{"compound": "AlBe₂B₂", "space_group": "No. 139", "method": "r2SCAN", "net moment [μB/formula unit]": 0.00}
{"compound": "Be₃SrO₄", "space_group": "No. 190", "method": "r2SCANh", "net magnetic moment [μB per formula unit]": 0.00}
{"compound": "SnBa₄S₅", "space_group": "No. 166", "method": "r2SCAN+rVV10", "magnetic moment [μB/formula unit]": 0.00}
{"compound": "MoHf₃Si₄", "space_group": "No. 6", "method": "PBE", "remark": "another spin order may be lower", "net magnetic moment [μB per formula unit]": 0.54}
{"compound": "IrAgF₈", "space_group": "No. 90", "method": "PBE", "total spin moment [μB per formula unit]": 0.00}
{"compound": "Sc₄C₂OCl₂", "space_group": "No. 186", "method": "r2SCAN", "total magnetic moment [μB per formula unit]": 0.00}
{"compound": "NiIrFe₂", "space_group": "No. 10", "method": "SCAN", "remark": "not the ground state", "magnetic moment per formula unit [μB]": 6.57}
{"compound": "GaZnLi", "space_group": "No. 63", "method": "r2SCAN", "net moment [μB/formula unit]": 0.00}